Zr2NbGe6 [C222] by DFT (r2SCAN) => C44 84.8 GPa, C55 91.3 GPa, C66 106 GPa
TiNiGe [#189], biaxially strained by +0.8% in the (10-10) plane by DFT (PBEsol) => electronic density of states near the Fermi level (within about 0.2 eV) 0.687 states/eV per atom, energy relative to the unstrained structure 1.459 meV/atom, average in-plane stress (tensile positive) 2.203 GPa
NaSr3Be3(BO3)3F4 [R3m] by DFT (r2SCAN) => m* of holes parallel to the (001) plane 2.1 m₀, effective mass of holes in the c direction 2.4 m₀
AgAuP3 [C2/m] by HSE06 + spin-orbit coupling => relaxation-time-normalized electrical conductivity of the undoped crystal at 300 K 2.8e-05 ×10¹⁸ per Ω m s, relaxation-time-normalized electrical conductivity of the undoped crystal at 600 K 0.016 ×10¹⁸ per Ω m s, relaxation-time-normalized electrical conductivity of the undoped crystal at 900 K 0.18 ×10¹⁸ per Ω m s
ScPd4Cu [#65] by DFT (r2SCAN) => L* (CIELAB colour) 79, a* coordinate in CIELAB color space -1, CIELAB b* -2, CIE 1976 a,b chroma 2
PbMn(SeO4)2 [R32] by r2SCAN+U => m* of holes parallel to the (001) plane 4.0 m₀, effective mass of holes in the c direction 7.2 m₀
ZrTi2Ga2 [#127] by DFT (r2SCAN) (remark: The state that began with all its spins parallel has lost its moments, and lies 24 meV per spin above this order in r2SCAN, which is far less than parallel spins do in the model. So its spins don't follow the model, and none of these values can be relied on) => Weiss constant θ -170 K
CaCuP [#187] by DFT (r2SCAN) => Drude plasma energy ħΩ_p 2.67 eV, r.m.s. Fermi speed 4.15 ×10⁵ m/s, product of resistivity and mean free path 33.0 ×10⁻¹⁶ Ω m², minimum plasma energy ħω_p 2.11 eV, maximum Drude plasma frequency 2.92 eV, ρλ product along the best axis 31.3 ×10⁻¹⁶ Ω m²
Ba2CaIr3O12 [#12] by DFT (r2SCAN) => d ln M/d ln V 0.50, K 85.3 GPa
CuAu [#221], gold-197 Mössbauer spectra by DFT (r2SCAN) => quadrupole splitting ΔEQ of Au 0.00 mm/s
tristrontium tellurate [#14] by DFT (r2SCAN) => principal EFG component Vzz at the Te site -1.05 ×10²¹ V/m², EFG asymmetry parameter η at the Te site 0.89
Pm-3m LaAlO3(110) on F-43m BAs(110) by r2SCAN+rVV10 => ideal work of separation 1.37 J/m^2, shortest distance across the interface 1.43 angstrom, interfacial dipole energy -1.80 eV
SrMg4 [I4/m] by DFT (r2SCAN) => absolute value of eQV_zz/h at the magnesium nucleus 1.80 MHz, highest nuclear quadrupole resonance frequency of magnesium 0.504 MHz
SrMn(BO3)2 [#148], at 300 kelvin by r2SCAN+U => median mean free path Λ of thermal energy carriers 45 nm, v_median of heat-carrying phonons 3.7 km/s, τ_median of heat-conducting phonons 12 ps
Ti5Cr [#65], (100) face, 4.5 Å thick by DFT (r2SCAN) => work function 3.78 eV
CoTe2O5 [#60] by r2SCAN+U => ρ 5.57 g cm⁻³, ΔE vs. competing phases 25 meV/atom
TlErSe2 [#166], at 600 kelvin by r2SCAN+rVV10 => single-grain lattice thermal conductivity κl (a axis, 100 nm grain) 0.72 W/mK, lattice contribution to the thermal conductivity along b within one grain of size 100 nm 0.72 W/mK, phonon thermal conductivity in the c direction inside one 100 nm grain 0.48 W/mK
Pr3Si2O7Cl3 [P21] by DFT (r2SCAN) => CBM effective mass 1.50 m₀
Ca5SeS4 [C2/m], interstitial S by r2SCAN with HSE06 band edges => ZPL (h⁺ capture at q = -2) 2.75 eV, reorganization energy for hole capture by the q = -2 defect 1.24 eV, mean energy of the phonons coupled to hole capture by a centre of charge -2 24 meV, lower bound on the HR factor for hole capture at charge -2 51.8, ΔEb (classical, nonradiative hole capture, q = -2) 0.46 eV, emission maximum assuming radiative hole capture by a center of charge -2 1.51 eV
BaZnAl2 [#160] by DFT (r2SCAN) => N(EF) 0.49 per eV per atom
K2Pb2Se2S [#12] by r2SCAN+rVV10 => computed Eg^dir 1.19 eV, computed band gap including spin-orbit coupling 0.64 eV
AlSnIrO6 [#163] by hybrid DFT (HSE06) => computed bandgap energy 0.99 eV
calcium selenogallate [#97], point defect N(Se), Δμ at the growth limit of lowest defect ΔHf by r2SCAN+rVV10 with HSE06 band edges => ΔHf (EF = E_VBM + Eg/2) 2.42 eV
V2Si2O7 [#227] by HSEsol => net magnetic moment μ 0.36 μ_B/atom